Calculated properties

Formula; Space group; Method; Constant-volume heat capacity (Cv, 50 K) [J/(mol K)]; Constant-volume heat capacity (Cv, 100 K) [J/(mol K)]; Constant-volume heat capacity (Cv, 200 K) [J/(mol K)]; Constant-volume heat capacity (Cv, 298 K) [J/(mol K)]; Constant-volume heat capacity (Cv, 600 K) [J/(mol K)]; Constant-volume heat capacity (Cv, 1000 K) [J/(mol K)]
antiperovskite Ca₃SnO; Pm-3m, no. 221; r²SCAN; 30.5; 71.0; 104.5; 114.5; 122.0; 124.0
Cu₂ZnO₄; R3m, no. 160; r²SCAN; 15.4; 51.1; 109.2; 137.9; 163.8; 170.8
weberite-type Ag₂NiCrF₇; Imma, no. 74; r2SCAN+U; 63; 129; 205; 235; 263; 271
Na₂Cu₂TeO₆; C2/m, no. 12; r²SCAN; 31; 90; 173; 214; 256; 267
sulvanite Cu₃NbSe₄; P-43m, no. 215; r²SCAN; 64.8; 131.2; 176.0; 188.0; 196.8; 198.4
Ca₅As₄P₄; C2/m, no. 12; r²SCAN; 77; 183; 269; 296; 317; 321
CoSnO₃; R-3, no. 148; r2SCAN+U; 12.0; 37.5; 76.0; 96.5; 116.0; 121.5
TlBa₂(OH)₇; C2/c, no. 15; r²SCAN; 68; 141; 224; 272; 332; 360
CaV₄O₉; P4/n, no. 85; r2SCAN+U; 28; 97; 197; 253; 316; 336
BaMo₂O₅(SeO₃)₂; Cmc2₁, no. 36; r²SCAN; 74; 150; 245; 299; 365; 386
TeSe; P1, no. 1; r2SCAN+rVV10; 25.6; 40.0; 47.0; 48.6; 49.6; 49.8
Y2CoMnO6; P21/c; r2SCAN+U; 21; 71; 152; 194; 233; 243